compound  space group  case  functional  result
D019 YMg3  P63/mmc  -  mBEEF  formation energy per atom -0.09 eV atom⁻¹
YMn3Ni2  Cmmm  -  r2SCAN  average Bader charge of Y 1.68 e; average Bader charge of Mn 0.05 e; average Bader charge of Ni -0.91 e
O3-NaRhO2  -  electrons in the conduction band  r2SCAN with spin–orbit coupling  thermopower S with 1e+18 carriers/cm³ at 900 K -792 μV/K; thermopower S with 1e+19 carriers/cm³ at 900 K -594 μV/K; thermopower S with 1e+20 carriers/cm³ at 900 K -396 μV/K; thermopower S with 1e+21 carriers/cm³ at 900 K -206 μV/K
monoclinic Gd2SiO5  -  -  r2SCAN+rVV10  bulk elastic modulus 144 GPa
K4Ac3NpTe8  R-3m  -  r2SCAN+rVV10  principal EFG component V_zz at the Ac site 5.40 ×10²¹ V/m²; actinium electric field gradient (EFG) asymmetry parameter 0.38
Ca3In12Sn  P4/mmm  lead substitutional on indium (site 3 of 5), 1 of 24 replaced  PBEsol  density of states within about 0.4 eV of the Fermi energy 0.487 states/eV per atom
La2ZnTi2O8  P-4m2  evaluated at temperature T = 300 K  r2SCAN  median mean free path of heat-carrying phonons 33 nm; median velocity of the phonons responsible for heat conduction 3.1 km s⁻¹; thermal-conductivity-weighted median phonon lifetime 11 ps
MnFe14Ga  Cmmm  -  r2SCAN  shear modulus 53 GPa